DFT results

With r2SCAN+rVV10, we obtain for R-3m Sb(0001) on P4/nmm SnO(001) a shortest interfacial contact distance of 3.55 Å and an interface dipole potential step ΔV of 0.263 eV.